Compound, Symmetry, Functional, Result
hexagonal Ti3AgN, "P63/mmc, #194", DFT-r2SCAN, unit-cell volume (Z = 2) 142.2 Å³
orthorhombic WMnFe, "Imma, #74", DFT-r2SCAN, unit-cell volume (12 atoms) 151.7 Å³
cubic TaNbC, "P213, #198", DFT-PBE, unit-cell volume (12 atoms) 164.3 Å³; volume per atom 13.69 Å³
rhombohedral MgSc2Se4, "R-3m, #166", PET-OMat-S+D3(BJ) (machine-learned potential), "unit-cell volume (hexagonal axes, Z = 3) 559.4 Å³"
orthorhombic Mn4IrGa, "Amm2, #38", DFT-r2SCAN, unit-cell volume 168.5 Å³; number of formula units Z 2
orthorhombic HfTiN, "Cmmm, #65", MACE-MPA-0 (machine-learned potential), unit-cell volume (Z = 4) 167.5 Å³
tetragonal SiS2, "I-42d, #122", PET-OMat-S+D3(BJ) (machine-learned potential), unit-cell volume (12 atoms) 256.0 Å³; volume per atom 21.33 Å³
cubic HfAuIn, "F-43m, #216", PET-OMat-S (machine-learned potential), unit-cell volume (12 atoms) 269.7 Å³; volume per atom 22.48 Å³